Simulation summary

At the r²SCAN+rVV10 level, monoclinic ZnPd(BO3)2 (space group P21/c) shows a shear modulus of 88 GPa and a Young's modulus of 228 GPa.
At the r²SCAN level, a neutral Al vacancy in Mn3Al10 (space group P63/mmc) (site 6h at 0.46 0.91 0.25, Al-rich) (remark: ends as Mn on Al's site beside a vacancy of Mn) shows a defect formation energy of 1.42 eV.
According to r²SCAN, the (100) facet of triclinic GaCrSiO5 (space group P-1) has a surface energy of 0.88 J/m2.
According to r²SCAN+rVV10, the (110) facet of orthorhombic Ag2SnTe2S (space group Cmc21) (outermost layer SnTeS, subsurface Ag) has an outer atoms move out from slab middle (Te) of 0.14 Å, an outer atoms move out from slab middle (Sn) of -0.66 Å and an outer atoms move out from slab middle (S) of 0.07 Å.
According to GW (G₀W₀@HSE06), ZnO2 (space group Pa-3) (-0.5% biaxial strain in the (110) plane) has a computed smallest direct gap of 5.749 eV.
At the GW (G₀W₀@r²SCAN) level, SrTeO3 (space group P21/c) shows a computed least direct gap of 6.16 eV, a quasiparticle weight at valence top of 0.78, a quasiparticle weight at conduction bottom of 0.83, a computed band gap with spin-orbit coupling of 5.97 eV and a computed least direct gap with spin-orbit coupling of 6.13 eV.
According to HSE, a substitutional niobium impurity at the hafnium site in tetragonal Hf2ON2 (space group I4/mmm) (remark: further charges may be stable) has a transition level above valence band (+1/0) of 2.52 eV and a transition level below conduction band (+1/0) of 0.51 eV.
According to r²SCAN+rVV10, monoclinic BaCuCrTe3 (space group P21/m) (absolute temperature 600 K) has a median free path (heat carriers) of 13 nm, a median speed (heat carriers) of 1.7 km/s and a median lifetime (heat carriers) of 6.9 ps.
At the HSE06 with spin–orbit coupling level, electrons as charge carriers in monoclinic Ag2HgSnTe2S2 (space group C2) shows a Seebeck coefficient at 600 K (doping 1e+18 per cm³) of -297 μV/K, a Seebeck coefficient at 600 K (doping 1e+19 per cm³) of -130 μV/K and a Seebeck coefficient at 600 K (doping 1e+20 per cm³) of -67 μV/K.
According to r²SCAN, cubic Au4InBi (space group F-43m) has a mean Bader basin volume (Au) of 20.1 Å³, a mean Bader basin volume (In) of 20.7 Å³ and a mean Bader basin volume (Bi) of 24.4 Å³.
According to r²SCAN, orthorhombic FrCs3I4 (space group Cmmm) (remark: without LO-TO splitting) has a top optical phonon of 64 cm-1.
According to r²SCAN, SiO2 (space group C2/m) has a mean electronic relative permittivity of 3.153 and a long-wavelength refractive index (mean over directions) of 1.776. As measured, SiO2 (amorphous) has an electronic permittivity of 2.098 (extrapolated from visible refractive index, refractive index dispersion). As measured, SiO2 (quartz) has a refractive index of 1.544 (at 589 nm, single tabulated index).
According to HSE, a substitutional strontium impurity at the hafnium site paired with a substitutional zirconium impurity at the hafnium site in monoclinic HfO2 (space group P21/c) (remark: the host may rearrange around Sr_Hf–Zr_Hf(+2); the host may rearrange around Sr_Hf(+2)) has a binding energy (positive if they attract) (Sr_Hf(+2) + Zr_Hf(0) → Sr_Hf–Zr_Hf(+2)) of -0.42 eV.
According to r²SCAN+rVV10, a PtCoO2 (0001)/TiO2 (101) [I41/amd] stack (remark: this method failed a lab check: work of separation) has a work of separation of 2.46 J/m².
According to r²SCAN+U, monoclinic BaZnMoF7 (space group P21/c) has an electron mass (along b) of 0.58 m_e, an electron mass (at 2° from a) of 0.59 m_e and an electron mass (at 2° from the normal to the ab plane) of 0.69 m_e.
According to r²SCAN, monoclinic Ti5N6 (space group C2/m) has a mean ε2 of the transitions between bands from 800 to 2500 nm of 8.4, a mean absorption of a small sphere in water from 700 to 1350 nm of 15.1 μm² per μm³ and a mean absorption of a small sphere in water from 400 to 700 nm of 13.4 μm² per μm³.